DFT results

Y₃BiSb₂ in P-3m1 was studied in r2SCAN+rVV10, where its plasma energy ħω_p equals 2.26 eV, its RMS Fermi velocity equals 7.19 ×10⁵ m/s, its resistivity–mean free path product (ρλ) equals 70.8 ×10⁻¹⁶ Ω m², its minimum plasma frequency equals 2.23 eV, its max. plasma freq. equals 2.27 eV and its ρλ along the most favorable axis equals 69.8 ×10⁻¹⁶ Ω m².
Ba₃Ag₂Zn₃ in Cmcm was studied in r²SCAN, where its plasma energy ħω_p equals 2.51 eV, its RMS Fermi velocity equals 3.11 ×10⁵ m/s, its resistivity–mean free path product (ρλ) equals 27.5 ×10⁻¹⁶ Ω m², its minimum plasma frequency equals 1.93 eV, its max. plasma freq. equals 3.03 eV and its ρλ along the most favorable axis equals 20.6 ×10⁻¹⁶ Ω m².
Ba₃PdCu in P2₁/m was studied in r²SCAN, where its plasma energy ħω_p equals 2.01 eV, its RMS Fermi velocity equals 3.05 ×10⁵ m/s, its resistivity–mean free path product (ρλ) equals 39.1 ×10⁻¹⁶ Ω m², its minimum plasma frequency equals 1.75 eV, its max. plasma freq. equals 2.16 eV and its ρλ along the most favorable axis equals 32.9 ×10⁻¹⁶ Ω m².
Within r²SCAN, Ca₂Pd₆As₂P₃ in I4/mmm is found to have a plasma energy ħω_p of 4.34 eV, an RMS Fermi velocity of 5.61 ×10⁵ m/s, a resistivity–mean free path product (ρλ) of 15.0 ×10⁻¹⁶ Ω m², a minimum plasma frequency of 3.75 eV, a max. plasma freq. of 4.60 eV and a ρλ along the most favorable axis of 13.1 ×10⁻¹⁶ Ω m².